Calculated properties

When Cr3Pt13 [Amm2, orthorhombic] (on the lattice of Cr3Ir13) is calculated with DFT-r2SCAN, the net magnetic moment is 0.53 μB/atom. We ran DFT-r2SCAN on AuMgRhZn [Pmmm, orthorhombic] and found that its mean interband ε2 from 800 to 2500 nm is 29. When AsGaSeSi [R3m, rhombohedral] is calculated with DFT-r2SCAN, the density is 4.21 g/cm³, the energy above competing phases is 35 meV/atom and the cohesive energy is 3.62 eV/atom. We ran DFT-r2SCAN on Ba2Ga7Zn [P-4m2, tetragonal] and found that its mean Bader charge (Ba) is 1.20 e, its mean Bader charge (Zn) is -0.14 e and its mean Bader charge (Ga) is -0.32 e.